First-principles data

Q: What does HSE06 give for C on P's site in Cu2P7 (space group C2/m) (site 8j at 0.12 0.34 0.17)?
A: The transition level above valence band (0/-1) is 0.04 eV and the transition level below conduction band (0/-1) is 1.24 eV.

Q: What does r²SCAN+rVV10 give for W₂Se₃S (space group P6̄m2, hexagonal) (300 K)?
A: The lattice thermal conductivity (a) is 77 W/(m K), the lattice thermal conductivity (b) is 77 W/(m K) and the lattice thermal conductivity (c) is 1.3 W/(m K).

Task: estimate the r2SCAN result for VPt₂ deposited on 3C-SiC(001).
Answer: interface energy 1.40 J/m²

Q: What does SG4 give for the (010) TiAs2-type HfSb₂ surface (3.7 Å thick film)?
A: The calculated band gap is 0.00 eV.

Task: estimate the PBEsol result for N substituting for O (3-fold site) in TbC3O6H3 (space group R3m) (16.7% N).
Answer: density of states within about 0.4 eV of the Fermi level 0.612 states/eV per atom, spin polarisation near the Fermi level -85.47 %, net spin moment of the cell 6.587 μB and largest spin moment on one atom 6.084 μB

Q: What does r²SCAN+rVV10 give for Pnma Ca₂Si(011) covered by Fd3̄m LiGa(110) (remark: this method failed a lab check: work of separation)?
A: The work of separation is 1.31 J/m².

Task: estimate the r2SCAN result for Ag₃GeP₇ (space group P2₁/m, monoclinic) (300 K).
Answer: lattice thermal conductivity within one 100 nm grain (a) 1.5 W/(m K), lattice thermal conductivity within one 100 nm grain (b) 1.5 W/(m K) and lattice thermal conductivity within one 100 nm grain (c) 1.2 W/(m K)

Q: What does HSE06 with r²SCAN's spin-orbit shift give for HfSe2 on Mo0.75W0.25Se2?
A: The calculated lower sheet's gap is 1.78 eV and the calculated upper sheet's gap is 1.13 eV.

Task: estimate the SCAN result for PbCu₂SiTe₄ (space group I222, orthorhombic) (remark: doubtful: it includes the strain energy of another functional's geometry).
Answer: formation energy -0.04 eV/atom

Q: What does PBEsol give for Cd3ZnSe3Te (space group Cm) (+1.5% uniaxial strain along [100], other dimensions held) (remark: without LO-TO splitting)?
A: The highest zone-center phonon frequency is 189 cm-1.

Q: What does HSE06 give for H at an interstitial site (Hᵢ) in Hg₂As₃Br (space group C2/c, monoclinic) (remark: further charges may be stable)?
A: The transition level above valence band (+1/-1) is 1.39 eV and the transition level below conduction band (+1/-1) is 0.07 eV.

Task: estimate the HSE06 result for Cu5SbTe2 (space group I4/mmm) (on the lattice of Ni5SbTe2).
Answer: calculated band gap 0.00 eV

Q: What does r2SCAN give for SmRu₂Ge₂ (space group I4/mmm, tetragonal)?
A: The electrons per atom (filled shells, Sm 5d) is 2.0, the band centre from the Fermi level (filled shells, Sm 5d) is -2.59 eV, the electrons per atom (filled shells, Ru 4d) is 7.5, the band centre from the Fermi level (filled shells, Ru 4d) is -2.21 eV, the electrons per atom (filled shells, Ge 4s) is 1.3 and the band centre from the Fermi level (filled shells, Ge 4s) is -9.27 eV.

Task: estimate the r2SCAN result for Pd₂NbAl (space group P4/mmm, tetragonal).
Answer: highest mode slope 3.5 cm-1/GPa, highest mode Gruneisen parameter 2.17, least Gruneisen parameter of modes from 50 cm-1 1.9 and bulk modulus 189 GPa

Task: estimate the PBEsol result for beta-Ti₃Au (space group Pm3̄n, cubic).
Answer: density of states within about 0.4 eV of the Fermi level 1.036 states/eV per atom

Q: What does r²SCAN+rVV10 give for AlPS4 (space group P21/c)?
A: The hole density of states mass is 2.7 m_e, the effective density of valence states at 300 K is 1.1e+20 per cm³ and the distance to the next valence band is 0.22 eV.

Q: What does r²SCAN+rVV10 give for Rh(001) on top of SnO₂(100) (rutile structure)?
A: The spacing is 1.57 Å.

Task: estimate the r²SCAN+rVV10 result for Pnma Cr₃C₂(001) covered by P6₃/mmc RhTe(101̄0).
Answer: work of separation 2.59 J/m², shortest distance across 2.24 Å and contact potential -0.00526 eV

Task: estimate the r2SCAN result for KDP-type NH₆AsO₄.
Answer: powder d 0.59 pm/V, largest d with pump and harmonic polarised alike 0.81 pm/V and Miller ratio 0.188 pm/V

Q: What does r2SCAN give for Ba2NiCuN (space group P4/mmm)?
A: The states at the Fermi level is 0.45 per eV per atom.

Q: What does r²SCAN+rVV10 give for Cs₂CaCe₂Se₆ (space group C2/m, monoclinic)?
A: The electron density of states mass is 27 m_e, the effective density of conduction states at 300 K is 3.6e+21 per cm³, the distance to the next conduction band is 0.00 eV, the hole mass is 2.5 m_e, the hole density of states mass is 4.9 m_e and the effective density of valence states at 300 K is 2.7e+20 per cm³.

Task: estimate the HSE06 result for a C–C defect pair (C_S–C_S) in 2H-MoS₂.
Answer: binding energy (positive if they attract) (Fermi level at the valence band's top) 0.72 eV, binding energy (positive if they attract) (Fermi level at mid-gap) 0.92 eV, binding energy (positive if they attract) (Fermi level at the conduction band's bottom) 0.72 eV and binding energy (positive if they attract) (between neutral defects) 0.72 eV

Task: estimate the r2SCAN result for V₂Rh₃Pd (space group Cmmm, orthorhombic).
Answer: elastic constant (C11) 337 GPa, elastic constant (C12) 184 GPa, elastic constant (C13) 193 GPa, elastic constant (C22) 359 GPa, elastic constant (C23) 184 GPa and elastic constant (C33) 356 GPa

Q: What does r2SCAN give for TiPt2 (space group Immm) (remark: without LO-TO splitting)?
A: The highest zone-center phonon frequency is 220 cm-1.